Calculated properties

GGA-PBEsol predicts that sodium titanium selenide (NaTiSe₂) (R3̄m, rhombohedral) has a cell volume (hexagonal axes, Z = 3) of 243.2 Å³.

r²SCAN gives Sc₄Ru₂RhIn intermetallic (R3̄m, rhombohedral) a conventional cell volume (hexagonal axes) of 423.8 Å³ and a number of atoms in the cell of 24.

rMS-RPBEl predicts that ScPtNiCu intermetallic (Pmmm, orthorhombic) has a cell volume V (Z = 1) of 56.18 Å³ and a volume per atom of 14.05 Å³.

r²SCAN+rVV10 gives yttrium nickel indium germanide (Y₂Ni₃InGe₄) (P4̄m2, tetragonal) a volume of the unit cell of 169.4 Å³, a number of formula units Z of 1 and a volume per atom of 16.94 Å³.

vdW-DF3-opt2 predicts that silver copper chloride (AgCuCl₆) (R3̄, rhombohedral) has a volume of the conventional unit cell (hexagonal axes, Z = 3) of 513.8 Å³.

r²SCAN predicts that titanium niobium germanide (Ti₃Nb₃Ge₄) (Amm2, orthorhombic) has a volume of the conventional unit cell of 326.0 Å³ and a number of atoms in the cell of 20.

r²SCAN gives sodium chloride (NaCl₃) (R3̄m, rhombohedral) a conventional cell volume (hexagonal axes) of 346.4 Å³ and a number of atoms in the cell of 12.

HSE06+D3 predicts that C₆I₆ (P2₁/c, monoclinic) has a volume of the conventional unit cell of 647.6 Å³, a number of formula units Z of 2 and a volume per atom of 26.98 Å³.

r²SCAN predicts that Cd₂TeSe (P6₃mc, hexagonal) has a unit cell volume of 256.1 Å³, a number of formula units Z of 2 and a volume per atom of 32.02 Å³.

GGA-PBEsol gives nickel silver germanide (Ni₂AgGe) (Fm3̄m, cubic) a unit-cell volume (Z = 4) of 203.6 Å³ and a volume per atom of 12.72 Å³.

r²SCAN+U gives Co₃(C₂O₄)(SeO₃)₂ (C2/m, monoclinic) a volume of the conventional unit cell (34 atoms) of 418.2 Å³.

PET-OMAD-S (machine-learned potential) predicts that GaInAsBi (R3m, rhombohedral) has a cell volume (hexagonal axes, 12 atoms) of 358.0 Å³ and a volume per atom of 29.83 Å³.

PBE+D3(BJ) gives MgCuSn intermetallic (F4̄3m, cubic) a unit-cell volume (Z = 4) of 239.0 Å³.

r²SCAN predicts that lithium copper oxide (LiCuO) (I4/mmm, tetragonal) has a volume of the unit cell of 269.3 Å³ and a number of formula units Z of 8.

r²SCAN predicts that Be₈S₇O (Imm2, orthorhombic) has a conventional cell volume of 446.8 Å³, a number of formula units Z of 2 and a volume per atom of 13.96 Å³.

GGA-PBEsol predicts that Sb₂RuFeO₆ (Pmm2, orthorhombic) (remark: doubtful) has a volume of the unit cell of 127.4 Å³ and a number of atoms in the cell of 10.

r²SCAN predicts that TiCuB (Cmcm) has a unit-cell volume of 129.5 Å³, a number of formula units Z of 4 and a volume per atom of 10.79 Å³.

r²SCAN gives hcp Ti a conventional cell volume (2 atoms) of 34.54 Å³.

r²SCAN+rVV10 predicts that Rb₅OBr (C2/c, monoclinic) has a volume of the unit cell (28 atoms) of 1430 Å³.

PET-MAD-S 1.6 (machine-learned potential) gives yttrium indium nitride (Y₂InN₃) (P3̄m1, trigonal) a unit cell volume (6 atoms) of 83.50 Å³.

r²SCAN gives zinc lead tin telluride (ZnPb₃Sn₂Te₆) (C2/m, monoclinic) a cell volume V (24 atoms) of 775.1 Å³.

r²SCAN+U predicts that chenite (Pb₄Cu(SO₄)₂(OH)₆) has a conventional cell volume of 330.5 Å³ and a number of formula units Z of 1.

r²SCAN gives ordered Mg₀.₈Hg₀.₂S (R3m, rhombohedral) a conventional cell volume (hexagonal axes, 30 atoms) of 697.5 Å³.

GGA-PBEsol gives niobium phosphide (NbP) (I4₁md, tetragonal) a volume of the conventional unit cell of 124.4 Å³, a number of formula units Z of 4 and a volume per atom of 15.55 Å³.